r²SCAN+U predicts that the cesium thallium iron fluoride Cs3Tl4Fe2F11 (space group I4/mmm, no. 139) (remark: the magnetic order is undecided) has a net magnetic moment of 0.00 μB per formula unit.

PBE gives the cadmium mercury vanadium oxide CdHgV4O8 (space group F-43m, no. 216) (remark: not the ground state) a net magnetic moment of 7.92 μB per formula unit.

r2SCAN gives the magnesium ruthenium oxide Mg2RuO4 (space group P4_122, no. 91) a total spin moment of 0.00 μB/formula unit.

r2SCAN predicts that A-site-ordered perovskite BaLaCo2O6 has a net magnetic moment of 4.99 μB/formula unit.

PBE gives the lutetium iron boride Lu2Fe21B6 (space group Fm-3m, no. 225) (remark: another spin order may be lower) a total magnetic moment of 42.02 μB/formula unit.

HSE06 gives the Fe-Mn-Co compound Fe6Mn2Co (space group R-3, no. 148) (remark: another spin order may be lower) a magnetic moment of 28.00 μB/formula unit.

PBE gives Y4Mn3Ga16 (space group P4/mmm) (remark: another spin order may be lower) a M_tot of 5.80 μB per formula unit.

r2SCAN gives the silver uranium fluoride AgUF6 (space group P4_2/m, no. 84) a magnetic moment of 0.00 μB/formula unit.